DFT results

Within DFT-r2SCAN, Ba₂Cu₄USe₆ [P2₁/c] is found to have a Ba 5p PDOS per atom integrated over occupied states of 6.0, a DOS-weighted average of E − E_VBM over occupied Ba 5p states of -13.54 eV, a Cu 3d PDOS per atom integrated over occupied states of 9.8, a DOS-weighted average of E − E_VBM over occupied Cu 3d states of -2.33 eV, a U 6d PDOS per atom integrated over occupied states of 2.6 and a U 5f PDOS per atom integrated over occupied states of 3.0.
Within r²SCAN+rVV10, C9H11N3O2S [P-1] is found to have a C 2p PDOS per atom integrated over occupied states of 2.6, a DOS-weighted average of E − E_VBM over occupied C 2p states of -5.70 eV, a H 1s PDOS per atom integrated over occupied states of 0.6, a DOS-weighted average of E − E_VBM over occupied H 1s states of -6.92 eV, an O 2p PDOS per atom integrated over occupied states of 4.3 and a DOS-weighted average of E − E_VBM over occupied O 2p states of -5.64 eV.
Y3Au4Zn2 [Amm2] was studied in DFT-r2SCAN, where its Y 4d PDOS per atom integrated over occupied states equals 2.3, its E_F-referenced center of mass of the occupied Y 4d partial DOS equals -2.60 eV, its Au 5d PDOS per atom integrated over occupied states equals 9.6, its E_F-referenced center of mass of the occupied Au 5d partial DOS equals -5.10 eV, its Zn 3d PDOS per atom integrated over occupied states equals 10 and its E_F-referenced center of mass of the occupied Zn 3d partial DOS equals -7.35 eV.
Within r²SCAN+rVV10, CsAgZnS₂ [Cmme] is found to have a Cs 5p PDOS per atom integrated over occupied states of 6.0, a DOS-weighted average of E − E_VBM over occupied Cs 5p states of -8.39 eV, an Ag 4d PDOS per atom integrated over occupied states of 9.8, a DOS-weighted average of E − E_VBM over occupied Ag 4d states of -3.62 eV, a Zn 3d PDOS per atom integrated over occupied states of 10 and a DOS-weighted average of E − E_VBM over occupied Zn 3d states of -6.28 eV.